Calculated properties

compound & symmetry & method & calculated density [g cm⁻³] & energy above the lowest-energy combination of other phases [meV atom⁻¹] & cohesive energy of the solid [eV atom⁻¹] \\
\hline
WUBaO7 & Cmcm & r²SCAN+rVV10 & 8.07 & 52 & 6.64 \\